Computed values

Mo9Se11 (space group P63/m)
functional: r2SCAN meta-GGA
compression modulus: 36 GPa

CaMg4Zn2 (space group P42/mnm)
functional: r2SCAN meta-GGA
compression modulus: 42 GPa

ScNiPdSn (space group F4̄3m)
functional: r2SCAN meta-GGA
compression modulus: 138 GPa

NdHoSiO₄Te (space group Pbcm)
functional: r2SCAN meta-GGA
compression modulus: 124 GPa